Calculated properties

According to GGA-PBE, BaCd2Sb2 (P-3m1) has a total magnetic moment of 0.00 μB per formula unit.